VO (Pmmn); Boltzmann equation in r²SCAN+U; proportion of κ_lat due to intermode phonon tunnelling at 300 K (Boltzmann transport, r²SCAN+U): 0.17 %; mean relative phonon linewidth at 300 K (BTE, r2SCAN+U): 0.53 %